First-principles data

crystal & symmetry & case & functional & remark & result \\
\hline
TiTa₂Rh & P4mm, tetragonal & - & r²SCAN & - & resistivity times mean free path along worst axis 20.6 ×10⁻¹⁶ Ω m² \\
Ag(NO₃)₂ & C2/c, monoclinic & - & r²SCAN+rVV10 & - & calculated gap slope with log volume -0.68 eV; calculated least direct gap slope with log volume -0.68 eV; log moment slope with log volume 0.31; hydrostatic bulk modulus 16.5 GPa \\
MnP-type PtGe & - & Geᵢ migration, path: the easiest that leads in all three directions & r²SCAN on a learned potential's paths & - & migration barrier in all three directions 0.95 eV \\
TaCo6Ag5 & Cmmm & - & EAM (force field) & doubtful: it relaxed to a cell whose proportions differ from the given one's by over 8% & lowest optical phonon at the zone centre (negative if imaginary) 79.57 cm⁻¹ \\
Mg₂NiAuN & P4/mmm, tetragonal & - & r²SCAN & - & shear modulus 61.0 GPa; Young's modulus 156 GPa; Poisson ratio 0.28; density 7.71 g/cm³; hydrostatic bulk modulus 111 GPa; universal anisotropy index 0.30 \\
Ce₃VO₆ & R3̄, rhombohedral & - & r²SCAN+U & - & energy of formation -3.45 eV/atom \\
Sc4Ta2In3N3 & C2/c & - & r²SCAN & - & energy of formation -1.15 eV/atom \\
NbIn5Al & P2/m & - & r²SCAN & - & energy of formation -0.08 eV/atom \\
CdZnGe₂As₄ & I4̄, tetragonal & - & r²SCAN & - & static permittivity 16.6 \\
VNi & P4/mmm, tetragonal & - & r²SCAN & - & energy of formation -0.18 eV/atom \\
rutile SnO₂ & P4₂/mnm, tetragonal & (Zn_Sn + Al_Sn) complex & r²SCAN & the host may rearrange around Al_Sn–Zn_Sn(-1) & transition level above valence band (-1/-2) 0.61 eV \\
TaW₃Mo₃Al & R3, rhombohedral & same cell size and shape as TaNb₃Mo₃Al & r²SCAN & - & mean distance to the nearest neighbour 2.624 Å; mean distance from the W site to its 14 nearest neighbours 2.974 Å \\